First-principles data

[PBEsol] Co2Au10InSn3 [Cm], no spin: mean atomic volume = 17.6 Å3/atom